Compound & Symmetry & Theory & Minimum molybdenum–oxygen bond distance d$_{min}$ [Å] & Minimum scandium–oxygen bond distance d$_{min}$ [Å] & Minimum neptunium–oxygen bond distance d$_{min}$ [Å] \\
\hline
tetragonal ScNpMoO$_{6}$ & P4$_{2}$nm & r²SCAN & 1.92 & 2.08 & 2.18 \\